Simulation summary

## LiGaB2O5 (space group P1)
r2SCAN results
net spin moment: 0.00 Bohr magnetons per atom

## L12 SnPt3 (space group Pm-3m)
revPBE results
computed energy band gap: 0.00 eV

## AlB2-type YB2 (space group P6/mmm)
PBEsol results
E_f: -0.63 eV per atom

## IrHS2 (space group Pnnm)
r2SCAN results
E_f: -0.37 eV per atom

## TaHf2N2 (space group R3m)
r2SCAN results
E_f: -1.46 eV per atom

## TaMn2 (space group Fd-3m)
PBE results
mass density: 12.17 g/cc
energy relative to the most stable decomposition products: 22 meV per atom
E_coh: 5.51 eV per atom
DOS at the Fermi level: 1.40 per eV per atom

## K2CrF5 (space group P4/mmm)
r2SCAN+U+rVV10 results
mass density: 2.85 g/cc
energy relative to the most stable decomposition products: 39 meV per atom

## LaIrIn (space group P-62m)
PBE results
average volume per atom: 23.6 Å³ per atom

## AlBaGeH (space group P3m1)
PBEsol results
B_0: 51 GPa

## rubidium dibromoiodide (space group Pnma)
r2SCAN+rVV10 results
E_f: -1.09 eV per atom

## Fe2Mn5Cd2S10 (space group C2)
r2SCAN+rVV10 results
mass density: 3.74 g/cc
E_coh: 4.04 eV per atom

## VCrAlSe4 (space group Pmc21)
r2SCAN results
mass density: 4.78 g/cc
energy relative to the most stable decomposition products: 48 meV per atom
E_coh: 4.06 eV per atom

## ruthenium tetraphosphide (space group C2/c)
HSE06 results
computed energy band gap: 1.77 eV
experiment: RuP4 (r, CdP4 type, P21/c): band gap = 0.38 eV (powder, 300 to 500 K, thermal gap, twice the resistivity activation energy, resistivity vs temperature)

## rock-salt silver chloride (space group Fm-3m), at 6 gigapascals
PBE+D3(BJ) results
directionally averaged hole effective mass (harmonic mean): 0.613 m₀

## TiPS (space group Immm)
PBE results
net spin moment: 0.00 Bohr magnetons per atom

## YLuNi2Sb2 (space group P-4m2)
PET-OMAD-S (machine-learned potential) results
B_0: 101 GPa